Simulation summary

HSE06 hybrid DFT predicts that MoRuSi [Pnma] has an electronic density of states near the Fermi level (within about 0.4 eV) of 0.391 states/eV per atom.
HSE06 hybrid DFT predicts that HoNi₄Au [F4̄3m] (remark: doubtful: the cells may be in different spin or electronic states, so their differences needn't come from the stated change) has an electronic density of states near the Fermi level (within about 0.4 eV) of 0.832 states/eV per atom, a DOS spin polarization near EF of -80.79 % and a largest single-site spin moment (m_max) of 3.453 Bohr magnetons.
SOGGA predicts that SnZr₃SeTe₇ [Pm] has an electronic density of states near the Fermi level (within about 0.4 eV) of 0.340 states/eV per atom.
GGA-PBEsol gives a neutral Y vacancy (5-fold site) in YC [C2/m] (24-atom cell) an electronic density of states near the Fermi level (within about 0.4 eV) of 0.522 states/eV per atom.
GGA-PBEsol gives MoAl₅ [P321] an electronic density of states near the Fermi level (within about 0.4 eV) of 0.231 states/eV per atom.
BEEF-vdW predicts that a neutral yttrium vacancy (site 1 of 3) in MgY₃Ag₄ [P4/mmm] (32-atom cell) has an electronic density of states near the Fermi level (within about 0.4 eV) of 0.774 states/eV per atom.
HSE06 hybrid DFT predicts that HfB₁₂ [Fm3̄m] has an electronic density of states near the Fermi level (within about 0.4 eV) of 0.081 states/eV per atom.
BEEF-vdW predicts that U2Co3Si [P63/mmc] (+3.6% biaxial strain in the (0001) plane) has an electronic density of states near the Fermi level (within about 0.4 eV) of 1.462 states/eV per atom, a DOS spin polarization near EF of 27.69 % and a largest single-site spin moment (m_max) of 1.228 Bohr magnetons.
r2SCAN meta-GGA predicts that an antimony-for-phosphorus substitution in BaGaP₂O₈ [P3̄] (1 in 6) has an electronic density of states near the Fermi level (within about 0.4 eV) of 0.682 states/eV per atom.
rMS-RPBEl gives Ga₆S₆Te₂Se [C2/m] an electronic density of states near the Fermi level (within about 0.4 eV) of 0.239 states/eV per atom.
r²SCAN+SOC predicts that LaNb2Ru3 [P4/mmm] has an electronic density of states near the Fermi level (within about 0.4 eV) of 0.601 states/eV per atom.
DFT-LDA gives ordered WGe₀.₂₅Si₁.₇₅ [P4mm] an electronic density of states near the Fermi level (within about 0.4 eV) of 0.143 states/eV per atom.
N12 gives Mg₂ZnIn₈ [P4/mmm] an electronic density of states near the Fermi level (within about 0.4 eV) of 0.439 states/eV per atom.
GGA-PBEsol predicts that Fe6BGe2 [P-62m] has an electronic density of states near the Fermi level (within about 0.4 eV) of 0.670 states/eV per atom, a DOS spin polarization near EF of -44.38 %, a GH of 88.84 GPa, a Hill-averaged Young's modulus of 232.0 GPa, a C11 of 318.2 GPa and a C12 of 169.2 GPa.
r2SCAN meta-GGA predicts that Ca2VO4 [Fd-3m] (remark: doubtful: the run may have ended in a false, metastable or unconverged electronic or spin state) has an electronic density of states near the Fermi level (within about 0.4 eV) of 0.391 states/eV per atom and a DOS spin polarization near EF of 100 %.
optPBE-vdW gives In substituting for Mg in MgPd2Ga [Fm-3m] (1 in 8) an electronic density of states near the Fermi level (within about 0.4 eV) of 0.392 states/eV per atom.
N12 gives Mn₄Ir₂Rh₄Pt₂AlGa₃ [Fmm2] an electronic density of states near the Fermi level (within about 0.4 eV) of 0.398 states/eV per atom, a DOS spin polarization near EF of 26.78 % and a largest single-site spin moment (m_max) of 3.515 Bohr magnetons.
rVV10 gives SnPt3S4Se4 [P3m1] an electronic density of states near the Fermi level (within about 0.4 eV) of 0.190 states/eV per atom.
r²SCAN+rVV10 predicts that YCoGe [P4/nmm] has an electronic density of states near the Fermi level (within about 0.4 eV) of 0.787 states/eV per atom.
GGA-PBEsol gives a rhenium-for-iron substitution (site 1 of 2) in hexagonal BaFeO₃ (1 in 6) an electronic density of states near the Fermi level (within about 0.4 eV) of 0.309 states/eV per atom, a DOS spin polarization near EF of -82.45 %, a net spin magnetisation per cell of 11 Bohr magnetons and a largest single-site spin moment (m_max) of 3.367 Bohr magnetons.
r2SCAN meta-GGA gives MoPtPd [Imm2] an electronic density of states near the Fermi level (within about 0.4 eV) of 0.608 states/eV per atom.
DFT-LDA gives V₆Mo₃MnCr₂ [Cmmm] (+1.2% uniaxial strain along [010]) an electronic density of states near the Fermi level (within about 0.4 eV) of 0.789 states/eV per atom.
GGA-PBEsol gives a tin-for-aluminum substitution (next to 7 Ag and 5 Al) in Ag₅Al₇ [Cmmm] (7.14% Sn) an electronic density of states near the Fermi level (within about 0.4 eV) of 0.324 states/eV per atom.
HSE06 hybrid DFT gives Mo₂RhCo [I4/mmm] an electronic density of states near the Fermi level (within about 0.4 eV) of 0.437 states/eV per atom.
r²SCAN+SOC gives Sc₄CuTe [P2₁/m] an electronic density of states near the Fermi level (within about 0.4 eV) of 0.954 states/eV per atom.
AM05 predicts that a lead-for-silicon substitution in Hf₅Si₃ [P6₃/mcm] (1 in 12) has an electronic density of states near the Fermi level (within about 0.4 eV) of 0.505 states/eV per atom.
PBEsol+SOC gives ZnCuAl₄O₈ [F4̄3m] (at 8 GPa) an electronic density of states near the Fermi level (within about 0.4 eV) of 0.245 states/eV per atom, a largest single-site spin moment (m_max) of 0.615 Bohr magnetons and a maximum magnitude of the site-projected orbital moment of 0.147 Bohr magnetons.
HSE06 hybrid DFT gives Fe substituting for Co (next to 8 Co and 4 Cu) in Co5NiCu2 [Pmm2] (1 in 20) an electronic density of states near the Fermi level (within about 0.4 eV) of 0.278 states/eV per atom, a DOS spin polarization near EF of -20.11 %, a net spin magnetisation per cell of 42.68 Bohr magnetons and a largest single-site spin moment (m_max) of 3.280 Bohr magnetons.
r2SCAN meta-GGA gives a tin-for-zinc substitution (5-fold site) in CaZn₂Al₂ [P4/nmm] (12.5% Sn) an electronic density of states near the Fermi level (within about 0.4 eV) of 0.275 states/eV per atom.
PBEsol+SOC gives a sulfur-for-tellurium substitution (6-fold site) in CsPrZnTe₃ [Cmcm] (16.7% S) an electronic density of states near the Fermi level (within about 0.4 eV) of 0.920 states/eV per atom, a net spin magnetisation per cell of 3.949 Bohr magnetons, a largest single-site spin moment (m_max) of 1.924 Bohr magnetons and a maximum magnitude of the site-projected orbital moment of 1.513 Bohr magnetons.
HSE06 hybrid DFT gives SnGe₅ [P2₁/m] (+1.5% biaxial strain in the (001) plane, other dimensions held) an electronic density of states near the Fermi level (within about 0.4 eV) of 0.030 states/eV per atom.
GGA-PBEsol gives a rubidium-for-cesium substitution in Cs₂TaBr₂I₄ [C2/m] (1 in 8) an electronic density of states near the Fermi level (within about 0.4 eV) of 0.708 states/eV per atom.